Computed values

Formula  Space group  Theory  Remark  Result
GaPd$_2$RhSc$_4$  R$\bar{3}$m, No. 166  DFT (r2SCAN)  -  bulk elastic modulus 117 GPa
Sc2CrB6  Pbam  DFT (r2SCAN)  -  bare plasma frequency ω$_{pl}$ 1.80 eV; √⟨v_F²⟩ 2.47 ×10⁵ m/s; product of resistivity and mean free path 40.5 ×10⁻¹⁶ Ω m²; minimum plasma frequency 0.98 eV; ħω_p (max) 2.72 eV; ρ × λ (best axis) 18.6 ×10⁻¹⁶ Ω m²
Au  R$\bar{3}$m, No. 166  DFT (r2SCAN)  -  mean interband ε″ (800–2500 nm) 0.00
CeHfNi$_2$  Amm2, No. 38  DFT (r2SCAN)  -  bulk elastic modulus 119 GPa
K$_2$O$_3$Zn$_2$  C2/m, No. 12  r2SCAN shifted to the HSE06 gap  -  long-wavelength refractive index 1.79; high-frequency relative permittivity 3.22; index of refraction n for 589 nm light 1.84; long-wavelength birefringence 0.063; optical birefringence at 589 nm 0.080; reciprocal dispersive power 19
Ni(111) (Fm$\bar{3}$m)/CdF$_2$(111) (Fm$\bar{3}$m) interface  -  r2SCAN+rVV10  -  minimum interfacial distance 2.08 Å; interface dipole (ID) -0.152 eV
Sr2FeGaO5  Cmc21  r2SCAN+U  -  bandgap pressure coefficient α$_P$ -1.9 meV/GPa; calculated change in band gap per unit volumetric strain 0.20 eV; calculated slope of the minimum direct gap vs. ln(V/V$_0$) 0.20 eV; logarithmic volume derivative of the magnetic moment 0.04; hydrostatic bulk modulus 101 GPa
Sr2Pd4Zn3Ge  P-4m2  DFT (r2SCAN)  -  stiffness coefficient c$_{11}$ 115 GPa; stiffness coefficient c$_{12}$ 49.1 GPa; stiffness coefficient c$_{13}$ 81.8 GPa; stiffness coefficient c$_{33}$ 106 GPa; stiffness coefficient c$_{44}$ 26.7 GPa; stiffness coefficient c$_{66}$ 3.2 GPa
BrCeH$_2$S$_2$  P2$_1$/m, No. 11  DFT (r2SCAN)  -  DOS-weighted average of E − E$_{VBM}$ over occupied S 3p states -3.33 eV; number of electrons in occupied 4p states per Br atom 5.4; DOS-weighted average of E − E$_{VBM}$ over occupied Br 4p states -3.28 eV
FeP$_6$Pd  C2/m, No. 12  DFT (r2SCAN)  metallic, and in good metals electrons carry most of the heat  K/μ 1.36; longitudinal speed of sound 7.90 km/s; shear wave velocity 4.81 km/s; average acoustic velocity 5.31 km/s; Debye temperature 635 K; amorphous limit of the lattice thermal conductivity 1.6 W/m·K
O$_6$SrTi$_2$Zn  C2/c, No. 15  DFT (r2SCAN)  -  highest LO frequency of the IR-active modes 889 cm⁻¹
O$_{12}$P$_2$SScTa  Cc, No. 9  DFT (r2SCAN)  -  ρ 3.43 g/cm^3